1. orthorhombic RuSrO3: DFT-r2SCAN magnetic moment 2.0 μB/formula unit